DFT results

Calculations on Al2SrP2 (space group P63/mmc, No. 194) with LAK yield a unit-cell volume (10 atoms) of 231.3 Å³.
Calculations on cubic perovskite HfSrO3 with SevenNet-0 (machine-learned potential) yield a unit-cell volume of 71.02 Å³ and a number of atoms in the cell of 5.
Calculations on InIr4La2Sb3 (space group P-4m2, No. 115) with r²SCAN yield a unit-cell volume (Z = 1) of 216.7 Å³.
With HSE06+D3, we obtain for C4H6N2S2Sn (space group Pmmn, No. 59) a unit-cell volume of 425.4 Å³ and a number of atoms in the cell of 30.
Calculations on PtZrSSe3 (space group Cm, No. 8) with LDA yield a unit-cell volume (12 atoms) of 251.6 Å³.
Calculations on m-ZrO2 with rigid-ion Morse (force field) yield a unit-cell volume (12 atoms) of 141.6 Å³ and a volume per atom of 11.80 Å³.
Calculations on Pb6S5 (space group C2/m, No. 12) with r2SCAN+rVV10 yield a unit-cell volume of 600.8 Å³ and a number of atoms in the cell of 22.
With PET-OMAD-S (machine-learned potential), we obtain for GaInAsSb (space group Pmm2, No. 25) a unit-cell volume of 113.5 Å³ and a number of formula units Z of 1.
Calculations on GaO (space group C2/m, No. 12) with r²SCAN yield a unit-cell volume (Z = 24) of 601.9 Å³ and a volume per atom of 12.54 Å³.
With optB88-vdW, we obtain for C5H3Br2N (space group Fmm2, No. 42) a unit-cell volume (44 atoms) of 624.4 Å³ and a volume per atom of 14.19 Å³.
Calculations on N8H20P4O12 (space group P-1, No. 2) with r2SCAN+rVV10 yield a unit-cell volume (44 atoms) of 391.2 Å³ and a volume per atom of 8.890 Å³.
Calculations on HfTiZr2Nb2N6 (space group Amm2) with PBEsol yield a unit-cell volume of 261.7 Å³ and a number of atoms in the cell of 24.